Calculated properties

## Hf3Co2PtGe3 in Amm2
PBEsol+DMFT results
linear specific heat coefficient γ: 21.501 mJ/(mol K²)

## Bi2 Pd9 V1 in No. 123
r²SCAN results
ΔE_hull: 18 meV atom⁻¹
cohesion energy: 4.08 eV per atom
total density of states (TDOS) at EF: 0.67 per eV per atom
unrenormalised electronic heat capacity coefficient: 19.1 mJ/(mol K²)
crystal density: 12.06 g/cm^3
heat of formation with spin-orbit effects included: -0.200 eV per atom

## O7 V3 in No. 15
r2SCAN+U results
phonon contribution to the entropy (T = 50 K): 9 J/(mol K)
phonon contribution to the entropy (T = 100 K): 38 J/(mol K)
phonon contribution to the entropy (T = 200 K): 109 J/(mol K)
phonon contribution to the entropy (T = 298 K): 172 J/(mol K)
phonon contribution to the entropy (T = 600 K): 315 J/(mol K)
phonon contribution to the entropy (T = 1000 K): 433 J/(mol K)

## Ru1 Ta3 in No. 123
PBEsol results
lowest optical-branch frequency at the BZ center (negative for an imaginary mode): 117.1 cm⁻¹
average linear CTE at room temperature: 5.661 ppm/K
average Grüneisen parameter at room temperature: 1.707
isobaric heat capacity at room temperature: 97.60 J/(mol K)
entropy S at T = 298.15 K: 139.40 J/(mol K)

## NiPt in Pmma, double counting: fixed, bands: pbesol, kelvin: 600
PBEsol+DMFT at 600 K with a fixed double counting, paramagnetic results
DMFT spectral gap in the paramagnetic state: 0.0 eV
effective mass enhancement from dynamical mean-field theory: 1.59
DMFT electronic specific heat coefficient per formula unit: 16.6 mJ/(mol K²)
largest PM-state long-lived site magnetic moment along one axis calculated with DMFT: 0.35 μB
largest equal-time local moment ⟨m_z²⟩^(1/2) from dynamical mean-field theory (DMFT): 1.07 μB
experimental value: Pt0.5Ni0.5 (alloy, disordered fcc, Fm-3m): band gap 0 eV (a metal, no gap), Sommerfeld coefficient 12.81 mJ/(mol K²) (polycrystal, disordered, low-temperature specific heat)

## Au5 Cu1 Pd1 in No. 65
r²SCAN results
ΔE_hull: 101 meV atom⁻¹
cohesion energy: 3.56 eV per atom
total density of states (TDOS) at EF: 0.31 per eV per atom
unrenormalised electronic heat capacity coefficient: 5.11 mJ/(mol K²)
crystal density: 15.41 g/cm^3
heat of formation with spin-orbit effects included: 0.021 eV per atom

## Au1 Cu2 Pd1 in No. 225
r²SCAN results
ΔE_hull: 14 meV atom⁻¹
cohesion energy: 3.95 eV per atom
total density of states (TDOS) at EF: 0.28 per eV per atom
unrenormalised electronic heat capacity coefficient: 2.68 mJ/(mol K²)
crystal density: 12.95 g/cm^3
heat of formation with spin-orbit effects included: -0.134 eV per atom

## Ag2 Ba1 O7 Ta2 in No. 139
r²SCAN results
phonon contribution to the entropy (T = 50 K): 47 J/(mol K)
phonon contribution to the entropy (T = 100 K): 114 J/(mol K)
phonon contribution to the entropy (T = 200 K): 233 J/(mol K)
phonon contribution to the entropy (T = 298 K): 325 J/(mol K)
phonon contribution to the entropy (T = 600 K): 512 J/(mol K)
phonon contribution to the entropy (T = 1000 K): 660 J/(mol K)